Simulation summary

Task: estimate the r2SCAN result for Cu4Pd15Sc [P4/mmm, tetragonal].
Answer: real permittivity ε′ at 633 nm -9.8 and ε″(633 nm) 20

Q: What does r2SCAN give for NbCo [Cmcm]?
A: The real permittivity ε′ at 633 nm is 11 and the ε″(633 nm) is 31.

Task: estimate the r2SCAN result for Au4Ca2Pd3 [Fmmm, orthorhombic].
Answer: real permittivity ε′ at 633 nm -7.9 and ε″(633 nm) 19

Q: What does r2SCAN give for InRh4Sn3Sr2 [P-4m2, tetragonal]?
A: The real permittivity ε′ at 633 nm is -6.4 and the ε″(633 nm) is 14.